Computed values

We ran DFT-r2SCAN on a (101̄0)-oriented surface of AgF (space group #194) (top layer Ag, then 2 F, from the bulk band edges) and found that its surface electron affinity is 5.6 eV.

When a neutral Y-site vacancy in YZnAsO (space group #129) (Y-rich) is calculated with DFT-r2SCAN, the formation energy is 7.7 eV.

When amorphous Sn72Si28 oxide is calculated with r²SCAN+rVV10 (remark: a learned potential made the glass; this method failed its lab check; its conductivities tend to be low), the Allen-Feldman thermal conductivity (600 K) is 0.706 W/(m K).

When Nb₅Se₈ (space group #12) is calculated with DFT-r2SCAN, the states at the Fermi level is 0.37 per eV per atom.

We ran r²SCAN+rVV10 on melt-quenched amorphous Ti₀.₈₂Ba₀.₁₈Ox (remark: a learned potential made the glass; this method failed its lab check; its conductivities tend to be low) and found that its Allen-Feldman thermal conductivity (600 K) is 1.10 W/(m K).

We ran DFT-r2SCAN on PuNi5 (space group P6/mmm) and found that its nearest neighbours (Ni–Ni) is 2.41 Å and its nearest neighbours (Pu–Ni) is 2.80 Å.

When a (100)-oriented surface of Sc₅Sb₄Te (space group #87) (top layer ScSb, then ScSb and ScTe) is calculated with r²SCAN+rVV10, the work function is 4.0 eV.

When zinc-blende AlP (space group #216) is calculated with LAK, the calculated excess of the least direct gap over the band gap in LAK is 2.06 eV.

We ran r²SCAN+rVV10 on Ti2TaSe6 (space group P-31m) and found that its electrons per atom (filled shells, Ti 3d) is 2.7, its band centre from the Fermi level (filled shells, Ti 3d) is -3.01 eV, its electrons per atom (filled shells, Ta 5d) is 3.7, its electrons per atom (filled shells, Se 4p) is 4.4 and its band centre from the Fermi level (filled shells, Se 4p) is -3.37 eV.

We ran DFT-HSE06 on Tl₂MgMnF₆ (space group #225) and found that its sizes of the largest moments within atomic spheres (Mn) is 4.31 μB.

We ran DFT-r2SCAN on Sc₄Ru₂Zn (space group #166) and found that its colour CIELAB (L*) is 79, its colour CIELAB (a*) is 1, its colour CIELAB (b*) is 5 and its colour CIELAB (C*) is 5.

When Ag2CdGeTe2Se2 (space group C2) is calculated with r²SCAN+rVV10 shifted to the HSE06 gap, the calculated onset above band gap is 0.05 eV, the onset of direct absorption at 10 per μm is 1.74 eV, the direct absorption at 589 nm is 17 per μm and the efficiency of an ideal solar cell 0.5 μm thick by direct absorption is 24.7 %.

When Ba₂AlTeO₆ (space group #166) is calculated with DFT-r2SCAN, the density is 6.13 g/cm³.

When a neutral Hg-site vacancy in ordered Hg₀.₅Cd₀.₅Se (space group #31) (Hg-rich) is calculated with r²SCAN+rVV10, the formation energy is 2.0 eV.

We ran PBEsol + spin-orbit coupling on YAu₂Si₂ (space group #139) and found that its superconducting temperature at other mu star (0.10) is 0.41 K and its superconducting temperature at other mu star (0.16) is 0.00 K.

When Cu₃VTe₃Se (space group #160) is calculated with DFT-r2SCAN, the net magnetic moment is 0.0 μB per atom.

When Zr2TiCu3 (space group P4/mmm) is calculated with HSE12s, the calculated band gap is 0.0 eV.

When Li₇Al (space group #2) (on the lattice of Ag7Al) is calculated with DFT-HSE06, the calculated band gap is 0.0 eV.

We ran CHGNet 0.3.0 (machine-learned potential) on BaPt2Zn2 (space group I4/mmm) (at 1 GPa) and found that its lowest optical phonon at the zone centre (negative if imaginary) is 29.10 cm⁻¹.

When a S-site vacancy in Mg₂ZnSeS₂ (space group #36) is calculated with r²SCAN with HSE06 band edges, the transition level above valence band (+2/0) is 1.90 eV, the transition level below conduction band (+2/0) is 1.91 eV, the transition level above valence band (0/-1) is 3.70 eV and the transition level below conduction band (0/-1) is 0.11 eV.

We ran r²SCAN+U on Mo₂Si₄O₇(PO₄)₄ (space group #2) and found that its isochoric specific heat at 298 K is 0.639 J/(g K).

We ran r²SCAN+rVV10 on Tl₂InPaS₄ (space group #10) and found that its formation energy is -1.0 eV per atom.

We ran HISS on the (10-11) surface of Au4InGa2 (space group R-3m) (10.9 Å film) and found that its work function is 4.5 eV.

When ScVO₃ (space group #148) is calculated with r²SCAN+U, the gap slope with pressure is -10.2 meV/GPa, the calculated gap slope with log volume is 2.07 eV, the calculated least direct gap slope with log volume is 1.84 eV, the log moment slope with log volume is 0.11 and the hydrostatic bulk modulus is 202 GPa.